r2SCAN+rVV10 run on Bi2Ge2S5 (space group P-3m1) finished: vertical energy gap from the conduction band edge to the next band up = 0.87 eV, minimum VB1–VB2 splitting over states near the VBM = 0.51 eV, hole effective mass in the lightest direction = 0.35 m0, largest principal effective mass of holes = 0.60 m0, absolute VBM offset between spin channels = 0.00 eV, energy separation to the next band at the valence band maximum = 1.52 eV